Crystal & Symmetry & Method & Result \\
\hline
C7 Si5 Ti2 & R3m & r2SCAN & wavenumber of the lowest-lying optical phonon at the Brillouin zone centre (negative if imaginary) 58.23 cm-1 \\
Cd4STe3 & Amm2 & PBEsol & wavenumber of the lowest-lying optical phonon at the Brillouin zone centre (negative if imaginary) 27.24 cm-1 \\
IrRhAl4 & C2/m & PBEsol & wavenumber of the lowest-lying optical phonon at the Brillouin zone centre (negative if imaginary) 109.4 cm-1 \\
Ag1 Pd4 Sr1 & F$\bar{4}$3m & PBEsol & wavenumber of the lowest-lying optical phonon at the Brillouin zone centre (negative if imaginary) 61.68 cm-1; electron-phonon coupling constant λ 0.274; electronic MFP λ$_{e}$ (T = 300 K) 6.847 nm \\